Compound; Space group; Theory; Result
Heusler CeCu2In; -; r²SCAN; "saturation magnetisation μ_0M_s 0.13 T; spin polarisation at the Fermi level 63 %"
C32H26CrN6S8; P-1; r2SCAN+rVV10; saturation magnetisation μ_0M_s 0.027 T
Rb2NaPuBr6; P21/c; r2SCAN+U; saturation magnetisation μ_0M_s 0.16 T
TiVPd14; P4/mmm; r²SCAN; "saturation magnetisation μ_0M_s 0.059 T; spin polarisation at the Fermi level 14 %"
Ca4IrSb; C2/c; r²SCAN; "saturation magnetisation μ_0M_s 0.016 T; spin polarisation at the Fermi level 4 %"
La2CoIn; P4/mmm; r²SCAN; "saturation magnetisation μ_0M_s 0.093 T; spin polarisation at the Fermi level -7 %"
Rb3CeU2O9; P3m1; r2SCAN+U; saturation magnetisation μ_0M_s 0.047 T
Mg3B7O13S; I-4c2; r²SCAN; saturation magnetisation μ_0M_s 0.053 T
V6Ge2P; P-62m; r²SCAN; "saturation magnetisation μ_0M_s 0.13 T; spin polarisation at the Fermi level -14 %"
Ni5Pt6; P1; r²SCAN; "saturation magnetisation μ_0M_s 0.52 T; spin polarisation at the Fermi level -57 %"
Sc12Pt6In; Im-3; r²SCAN; "saturation magnetisation μ_0M_s 0.040 T; spin polarisation at the Fermi level -37 %"
Ba2SrNbO6; C2/m; r²SCAN; "saturation magnetisation μ_0M_s 0.071 T; spin polarisation at the Fermi level -100 %"